Calculated properties

According to r²SCAN+U+rVV10, KPb2TiBr8 [P-1] has an energy above hull of 48 meV/atom, a density of 5.06 g/cm³ and a formation energy with spin-orbit coupling of -1.255 eV/atom.
According to r²SCAN+rVV10, Ra2HgO2Br2 [C2/m] has an energy above hull of 0.0 meV/atom, a cohesive energy of 3.97 eV/atom, a density of 7.24 g/cm³ and a formation energy with spin-orbit coupling of -2.147 eV/atom.
According to r²SCAN+U, Ag$_2$MnPdCl$_6$ [R3] has an energy above hull of 43 meV/atom and a density of 4.45 g/cm³.
In experiments on Ge (diamond structure, Fd-3m), the cohesive energy is 3.85 eV per atom (single crystal). In experiments on Ge (α, Fd-3m), the density is 5.32 g/cm³. According to DFT (r2SCAN), type-II clathrate Ge [Fd$\bar{3}$m] has an energy above hull of 45 meV/atom, a cohesive energy of 3.83 eV/atom and a density of 4.63 g/cm³.
At the r²SCAN+rVV10 level, C$_8$H$_{16}$O$_5$Sn [C2/c] shows an energy above hull of 119 meV/atom, a cohesive energy of 4.40 eV/atom, a density of 1.93 g/cm³ and a formation energy with spin-orbit coupling of -0.503 eV/atom.
According to DFT (r2SCAN), CsZnTiOF$_5$ [Imma] has an energy above hull of 22 meV/atom, a cohesive energy of 4.74 eV/atom and a density of 4.27 g/cm³.
At the DFT (r2SCAN) level, CaMg$_2$N$_2$ [P$\bar{3}$m1] shows an energy above hull of 0.0 meV/atom, a cohesive energy of 4.00 eV/atom and a density of 2.96 g/cm³.
At the DFT (r2SCAN) level, LaBi$_7$Ti$_6$O$_{24}$ [P1] shows an energy above hull of 0.0 meV/atom, a cohesive energy of 5.53 eV/atom, a density of 7.69 g/cm³ and a formation energy with spin-orbit coupling of -2.379 eV/atom.
At the DFT (r2SCAN) level, pyrochlore Ho$_2$Ru$_2$O$_7$ (remark: 4f levels left out) shows an energy above hull of 0.0 meV/atom, a density of 8.28 g/cm³ and a net moment without 4f moments of 0.00 μB per formula unit.
At the DFT (r2SCAN) level, Li$_2$InIO$_6$ [R3] shows an energy above hull of 0.0 meV/atom, a cohesive energy of 3.74 eV/atom, a density of 5.50 g/cm³ and a formation energy with spin-orbit coupling of -1.343 eV/atom.
At the DFT (r2SCAN) level, the thallium cerium fluoride Tl2CeF6 [Immm] shows an energy above hull of 0.0 meV/atom, a cohesive energy of 4.60 eV/atom, a density of 6.59 g/cm³ and a formation energy with spin-orbit coupling of -3.063 eV/atom.
At the DFT (r2SCAN) level, Na$_3$NpO$_4$(OH)$_2$·2H$_2$O [P2$_1$/c] shows an energy above hull of 5 meV/atom, a cohesive energy of 4.19 eV/atom, a density of 3.87 g/cm³ and a formation energy with spin-orbit coupling of -1.744 eV/atom.
At the r²SCAN+U+rVV10 level, FeOBr [Pmmn] shows an energy above hull of 16 meV/atom and a density of 4.66 g/cm³.
At the r²SCAN+U level, FePa(PO$_4$)$_2$ [P$\bar{1}$] shows an energy above hull of 72 meV/atom, a density of 5.19 g/cm³ and a formation energy with spin-orbit coupling of -2.705 eV/atom.
At the r²SCAN+rVV10 level, Rb2PaPu2Se6 [C2/m] shows an energy above hull of 14 meV/atom, a cohesive energy of 4.69 eV/atom, a density of 6.02 g/cm³ and a formation energy with spin-orbit coupling of -1.751 eV/atom.
At the r²SCAN+rVV10 level, Rb$_2$Pb$_2$BiSb [P3m1] shows an energy above hull of 16 meV/atom, a cohesive energy of 2.58 eV/atom, a density of 6.25 g/cm³ and a formation energy with spin-orbit coupling of -0.382 eV/atom.
According to DFT (r2SCAN), Ca7RhN6 [Ibam] has an energy above hull of 88 meV/atom, a cohesive energy of 4.26 eV/atom and a density of 3.46 g/cm³.
As measured, Na2S (Fm-3m) has a density of 1.86 g/cm³ (printed as specific gravity). As measured, Na2S (antifluorite, Fm-3m) has a cohesive energy of 207.4 kcal/mol. According to DFT (r2SCAN), Na$_2$S [P6$_3$/mmc] has an energy above hull of 97 meV/atom, a cohesive energy of 2.88 eV/atom and a density of 2.15 g/cm³.
At the r²SCAN+rVV10 level, KAcSnSe$_3$ [P2$_1$/m] shows an energy above hull of 76 meV/atom, a cohesive energy of 4.20 eV/atom, a density of 4.92 g/cm³ and a formation energy with spin-orbit coupling of -1.477 eV/atom.
According to r²SCAN+U, Ca$_5$V$_3$O$_{12}$ [Pnma] has an energy above hull of 0.0 meV/atom and a density of 3.22 g/cm³.
According to DFT (r2SCAN), Rb$_3$Sc(AsO$_4$)$_2$ [P$\bar{3}$m1] has an energy above hull of 0.0 meV/atom, a cohesive energy of 4.65 eV/atom and a density of 4.21 g/cm³.
According to DFT (r2SCAN), KLiS$_2$O$_7$ [P$\bar{1}$] has an energy above hull of 0.0 meV/atom, a cohesive energy of 4.37 eV/atom and a density of 2.58 g/cm³.
According to DFT (r2SCAN), CsPa$_2$F$_{11}$ [Ibam] has an energy above hull of 24 meV/atom, a cohesive energy of 5.58 eV/atom, a density of 4.05 g/cm³ and a formation energy with spin-orbit coupling of -3.949 eV/atom.
At the r²SCAN+rVV10 level, Rb$_2$ScNpSe$_4$ [P2/m] shows an energy above hull of 20 meV/atom, a cohesive energy of 4.51 eV/atom, a density of 5.39 g/cm³ and a formation energy with spin-orbit coupling of -1.765 eV/atom.